DFT results

[r2SCAN+rVV10] zirconium diantimonide (ZrSb₂) [Pnma]: volume of the unit cell = 287.9 Å³, number of atoms in the cell = 12
[MACE-MPA-0+D3(BJ) (machine-learned potential)] C₂ZnN₂S₂ [P2₁/c]: volume of the unit cell (Z = 2) = 253.5 Å³
[HSE06] AgGa₅S₈ [P4̄2m]: volume of the unit cell = 310.2 Å³, number of formula units Z = 1
[r²SCAN] MnFe2AuN [P4/mmm]: volume of the unit cell = 60.40 Å³, number of formula units Z = 1
[r²SCAN] FeIr [P4/mmm]: volume of the unit cell (2 atoms) = 26.66 Å³
[MACE-MPA-0 (machine-learned potential)] PtNi3Ga4 [R3]: volume of the unit cell (hexagonal axes) = 322.3 Å³, number of atoms in the cell = 24
[r2SCAN+U] Co₂As₂O₅ [Pccn]: volume of the unit cell = 432.0 Å³, number of formula units Z = 4
[HSE06] Ga4AlAs2P3 [Imm2]: volume of the unit cell = 427.7 Å³, number of atoms in the cell = 20
[SevenNet-0+D3(BJ) (machine-learned potential)] AgReO4 [I41/a]: volume of the unit cell (24 atoms) = 345.6 Å³
[MACE-MPA-0 (machine-learned potential)] BaMo₂As₂ [I4/mmm]: volume of the unit cell (Z = 2) = 221.8 Å³, volume per atom = 22.18 Å³
[PBEsol] TaVO₅ [Pm]: volume of the unit cell (Z = 1) = 86.96 Å³, volume per atom = 12.42 Å³
[r²SCAN] MnFe₅Ga₄ [Pmmm]: volume of the unit cell (10 atoms) = 129.0 Å³
[r²SCAN] manganese(II) selenide (MnSe) [Cmc2₁]: volume of the unit cell = 200.2 Å³, number of atoms in the cell = 8
[PBEsol] AgIn [R-3m]: volume of the unit cell (hexagonal axes) = 120.2 Å³, number of formula units Z = 3, volume per atom = 20.03 Å³
[HISS] Mg₂CoZn₃ [R3̄m]: volume of the unit cell (hexagonal axes, Z = 3) = 269.9 Å³
[r²SCAN] hexagonal zinc sulphide: volume of the unit cell = 77.71 Å³, number of formula units Z = 2
[PBEsol] GST124 (GeSb₂Te₄) [I4̄m2]: volume of the unit cell = 429.5 Å³, number of atoms in the cell = 14
[PBE] CsCdAuS₂ [Cmme]: volume of the unit cell (Z = 4) = 603.8 Å³
[HSE06] La6MoO12 [R-3]: volume of the unit cell (hexagonal axes) = 904.6 Å³, number of atoms in the cell = 57
[r²SCAN] Ba₃Ag₄In₄ [C2/m]: volume of the unit cell = 666.6 Å³, number of atoms in the cell = 22
[PET-OMAD-S (machine-learned potential)] MgNb₂Ni₃ [P4/mmm]: volume of the unit cell (Z = 1) = 82.48 Å³, volume per atom = 13.75 Å³
[PBEsol] HfNb₂Mo [P4/mmm]: volume of the unit cell (4 atoms) = 71.14 Å³
[r2SCAN+rVV10] LaRhS3 [Pnma]: volume of the unit cell = 386.8 Å³, number of formula units Z = 4
[HSE06] Sc2RuAg2 [I4/mmm]: volume of the unit cell = 179.0 Å³, number of atoms in the cell = 10, volume per atom = 17.90 Å³